Calculated properties

| Formula | Space group | System | Theory | Energy of the lowest bright exciton [eV] | Refractive index at 589 nm with excitons |
|---|---|---|---|---|---|
| C4Cl3CoO4Si | R3 | +0.75% uniaxial strain along [11-20] | HSE06+BSE | 3.096 | 1.793 |